Simulation summary

Compound, Symmetry, Functional, Remark, Bulk modulus divided by modulus of rigidity, Longitudinal elastic wave velocity (v_l) [km s⁻¹], S-wave velocity V_S [km s⁻¹], Average sound velocity [km s⁻¹], Debye characteristic temperature [K], Amorphous limit of the lattice thermal conductivity [W/mK]
BiTiS2, R-3m, r2SCAN, "metallic, and in good metals electrons carry most of the heat", 3.01, 4.17, 2.00, 2.25, 239, 0.58